Crystal & Symmetry & System & Functional & Remark & Result \\
\hline
trigonal Fe-Co compound Fe₇Co₂ & P3̄m1, trigonal & - & r2SCAN+DMFT at 600 K with a fixed double counting & - & magnetic ions' share of the states at the poorer edge of the gap by DMFT, taken as 0 if there is no gap or a wide band sets it 0.00 %; mean lasting moment of the Fe atoms by DMFT 1.89 μB \\
SmVO3 & Pnma & double counting: following, kelvin: 600 & r2SCAN+DMFT at 600 K & 4f levels left out & magnetic ions' share of the states at the poorer edge of the gap by DMFT, taken as 0 if there is no gap or a wide band sets it 84 % \\